First-principles data

r²SCAN+rVV10 predicts that Co₂P (space group Pnma, #62) has a unit cell volume of 126.4 Å³ and a number of atoms in the cell of 12.
r2SCAN predicts that Ti₃CrC (space group P2₁/m, #11) has a conventional cell volume (20 atoms) of 279.8 Å³ and a volume per atom of 13.99 Å³.
MACE-MPA-0 (machine-learned potential) gives ordered AlP₀.₅Sb₀.₅ (space group P-4m2, #115) a cell volume V (4 atoms) of 98.99 Å³.
PBEsol gives MgAgZn (space group P-6m2, #187) a cell volume (Z = 1) of 51.05 Å³.
r2SCAN gives YNi2In (space group R-3m) a unit cell volume (hexagonal axes) of 215.5 Å³ and a number of atoms in the cell of 12.
r2SCAN predicts that Ga₂AlN₂P (space group Imm2, #44) has a volume of the conventional unit cell of 164.9 Å³ and a number of atoms in the cell of 12.
r²SCAN+rVV10 gives Ti₂Co₂Ag (space group Immm, #71) a unit cell volume of 142.4 Å³ and a number of formula units Z of 2.
LDA gives Li₇Cu₂N₃ (space group R-3m, #166) a cell volume (hexagonal axes, 36 atoms) of 372.5 Å³.
PBEsol predicts that D022 TaAl₃ (space group I4/mmm, #139) has a volume of the conventional unit cell of 124.8 Å³ and a number of formula units Z of 2.
PET-MAD-S 1.6 (machine-learned potential) predicts that Ga3PAsSb (space group Cm) has a cell volume V of 284.7 Å³ and a number of atoms in the cell of 12.
r2SCAN predicts that RaCoCm₂S₅ (space group I4/mcm, #140) has a unit cell volume of 832.0 Å³ and a number of atoms in the cell of 36.
PBEsol gives W₂IrNi (space group P4/mmm, #123) a unit cell volume of 55.64 Å³ and a number of formula units Z of 1.
r2SCAN predicts that rock-salt PbTe (space group Fm-3m) has a unit-cell volume of 279.1 Å³ and a number of atoms in the cell of 8.
PET-MAD-S 1.6 (machine-learned potential) predicts that AlPb2VO6 (space group Amm2) has a unit cell volume (20 atoms) of 235.5 Å³.
SCAN+rVV10 gives Pd₃Ga₂ (space group I4/mmm, #139) a unit cell volume of 143.1 Å³, a number of atoms in the cell of 10 and a volume per atom of 14.31 Å³.
HISS predicts that AgInSn (space group Ima2) has a cell volume (Z = 4) of 274.4 Å³.
MACE-MPA-0 (machine-learned potential) gives W₂MoO₉ (space group P4/mmm, #123) a unit-cell volume of 172.3 Å³, a number of formula units Z of 1 and a volume per atom of 14.35 Å³.
r²SCAN+rVV10 predicts that Li₂Cr₂O₇ (space group P-3, #147) has a unit cell volume of 240.2 Å³ and a number of formula units Z of 2.
PBEsol gives bcc Co a unit cell volume (2 atoms) of 21.07 Å³.
r²SCAN+rVV10 gives CuMgAlTe₃ (space group P222₁, #17) a unit cell volume of 2087 Å³ and a number of formula units Z of 12.
HSE06 predicts that In₃Al₂N₅ (space group I-4m2, #119) has a volume of the unit cell of 264.6 Å³, a number of formula units Z of 2 and a volume per atom of 13.23 Å³.
r2SCAN predicts that Ca₂PbTe₃ (space group P-3m1, #164) has a cell volume V of 201.2 Å³, a number of atoms in the cell of 6 and a volume per atom of 33.54 Å³.
r2SCAN predicts that TiTa₂NbC₄ (space group Cmmm, #65) has a cell volume (Z = 2) of 175.1 Å³.
PBEsol gives InGaCdO₄ (space group R3m, #160) a unit cell volume (hexagonal axes, Z = 3) of 268.7 Å³ and a volume per atom of 12.79 Å³.